Calculated properties

crystal & symmetry & method & remark & result \\
\hline
AgAlSe$_2$O$_8$ & C2/m, monoclinic & DFT (PBEsol) & - & unit cell volume 315.6 Å³; number of formula units Z 2 \\
RuCo$_3$Si$_4$ & R3, rhombohedral & CHGNet 0.3.0 (machine-learned potential) & - & unit cell volume (hexagonal axes, Z = 3) 274.4 Å³ \\
VFe$_4$AlSi$_2$ & P4/mmm, tetragonal & DFT (r2SCAN) & - & unit cell volume (Z = 1) 85.36 Å³ \\
Si$_4$Ge$_3$C & P$\bar{4}$3m, cubic & MACE-MPA-0 (machine-learned potential) & - & unit cell volume (8 atoms) 146.8 Å³ \\
Hg$_2$Zn$_2$S$_3$Se & P3m1, trigonal & SevenNet-l3i5 (machine-learned potential) & - & unit cell volume 194.9 Å³; number of atoms in the cell 8 \\
half-Heusler HfPtGe & - & DFT (r2SCAN) & - & cell volume V (Z = 4) 231.1 Å³ \\
NbGa$_3$ & I4/mmm, tetragonal & DFT (r2SCAN) & - & unit-cell volume (8 atoms) 125.4 Å³ \\
Hf$_3$Sb$_2$S$_3$ & P$\bar{6}$2m, hexagonal & MACE-MPA-0 (machine-learned potential) & - & unit cell volume 179.7 Å³; number of atoms in the cell 8 \\
CuPt-ordered InGaAs$_2$ & R3m, rhombohedral & DFT (PBE) & - & unit-cell volume (hexagonal axes) 320.3 Å³; number of formula units Z 3; volume per atom 26.70 Å³ \\
IrRh$_4$Al$_5$ & P4/m, tetragonal & DFT (PBEsol) & - & unit cell volume (10 atoms) 131.7 Å³; volume per atom 13.17 Å³ \\
zinc telluride (ZnTe) & Pmmn, orthorhombic & DFT (r2SCAN) & - & conventional cell volume (12 atoms) 371.0 Å³ \\
GeZr$_3$O$_8$ & Pmm2, orthorhombic & DFT-LDA & - & cell volume V (12 atoms) 128.0 Å³ \\
vacancy-ordered double perovskite Rb2SnCl6 & Fm-3m & PBEsol+D3 & - & unit cell volume 1021 Å³; number of atoms in the cell 36 \\
Bi12GeO20 & I23 & revPBE+D3 & - & unit cell volume 1047 Å³; number of atoms in the cell 66; volume per atom 15.87 Å³ \\
InSiS$_3$ & C2/m, monoclinic & HSE06+D3 & - & conventional cell volume (20 atoms) 413.8 Å³ \\
Ba$_2$Bi & I4/mmm, tetragonal & r²SCAN+rVV10 & - & cell volume V (12 atoms) 532.0 Å³; volume per atom 44.33 Å³ \\
Cr2AuN & Pmmn & DFT (PBEsol) & not the ground state; doubtful & volume of the unit cell 89.41 Å³; number of formula units Z 2; volume per atom 11.18 Å³ \\
tricalcium uranate (Ca$_3$UO$_6$) & P2$_1$/c, monoclinic & DFT (r2SCAN) & - & unit cell volume 282.4 Å³; number of formula units Z 2 \\
CsAgCaTe$_2$ & I$\bar{4}$m2, tetragonal & mBEEF & - & unit cell volume 391.7 Å³; number of formula units Z 2; volume per atom 39.17 Å³ \\
LiAl(N$_3$)N & Pmn2$_1$, orthorhombic & r²SCAN+rVV10 & - & unit cell volume 381.6 Å³; number of formula units Z 6 \\
InAl$_2$As$_2$Sb & P3m1, trigonal & DFT (r2SCAN) & - & unit cell volume 160.8 Å³; number of formula units Z 1 \\
TiSi$_5$C$_6$ & R3, rhombohedral & DFT (PBE) & - & unit cell volume (hexagonal axes) 393.5 Å³; number of atoms in the cell 36; volume per atom 10.93 Å³ \\
Cs3Mg2ZnBi3 & Cmme & r²SCAN+rVV10 & - & cell volume 1314 Å³; number of formula units Z 4; volume per atom 36.49 Å³ \\
Na$_2$TaNbO$_6$ & P4/m, tetragonal & DFT-LDA & - & unit-cell volume 115.2 Å³; number of formula units Z 1 \\